tetragonal RhSbO₄ (I4₁md, #109) by DFT (PBEsol) (remark: doubtful: the gap is so narrow that the bands may be crossed or inverted) -> calculated band gap 0.04 eV
tetragonal BaSrLa₂F₁₀ (I4/mmm, #139) by B3LYP -> calculated band gap 8.16 eV
orthorhombic GaB₃P₂Sb₂ (Amm2, #38) by hybrid DFT (HSE06) -> calculated band gap 0.00 eV
orthorhombic LuAcS₃ (Cmcm, #63) by hybrid DFT (HSE06) -> calculated band gap 1.75 eV
trigonal Ba₃Si₆O₉N₄ (P3, #143) by DFT (r2SCAN) -> calculated band gap 5.12 eV
monoclinic BeCu₂BrCl₃ (Cm, #8), -1.6% biaxial strain parallel to (010) by DFT (PBEsol) -> calculated band gap 2.12 eV
InSb3STeSe4 (Cm) by evGW@r²SCAN -> calculated band gap 0.74 eV
monoclinic Sc₃Zn₇Ga₂ (C2/m, #12), (100) face, 4.2 Å slab by hybrid DFT (HSE06) -> calculated band gap 0.00 eV